r2SCAN+D3(BJ)-ATM predicts that Hf₂Ir₃Mg [No. 123] has a DOS near EF (about ±0.2 eV) of 0.394 states/eV per atom.

r2SCAN+rVV10 gives Cs2CdSnTe4 [I-42m] (temperature: 300) a max. principal κL (300 K, BTE, r2SCAN) of 1.37 W/m·K, a κL (avg., isotopically pure, 300 K, r2SCAN-BTE) of 0.94 W/m·K, a proportion of heat-carrying phonon scattering due to four-phonon interactions in an r2SCAN BTE calculation at 300 K of 9.4 %, a phonon MFP at 50% of cumulative κL at 300 K from the Boltzmann transport equation with r2SCAN of 15.3 nm, a r2SCAN phonon thermal conductivity in the a direction at 300 K from Boltzmann transport theory of 0.72 W/m·K and a lattice contribution to the thermal conductivity along b at 300 K (Boltzmann transport, r2SCAN meta-GGA) of 0.72 W/m·K.